Computed values

crystal	space group	system	method	result
YHfNi	P4/nmm	-	MACE-MPA-0 (machine-learned potential)	bulk modulus K 79 GPa
Ba₂InO₃Br	P4/nmm	biaxially strained by +2% in the (001) plane	r²SCAN+D3(BJ)	static dielectric constant κ 26
AgCuCl4	C2/c	-	r²SCAN+rVV10 shifted to the HSE06 gap	refractive index along the a axis at 589 nm 0.71; refractive index n for 589 nm light polarised normal to (001) 1.81; RI at 589 nm (along b) 2.61
RuCoAl₂	Cmmm	-	MACE-MPA-0 (machine-learned potential)	atomic volume 13 Å³ per atom